DFT results

When NiSnS (No. 198) is calculated with r²SCAN, the unit cell volume (12 atoms) is 203.8 Å³ and the volume per atom is 16.98 Å³.

When Nd2Te3O12 (No. 164) is calculated with r²SCAN, the cell volume V (17 atoms) is 281.5 Å³ and the volume per atom is 16.56 Å³.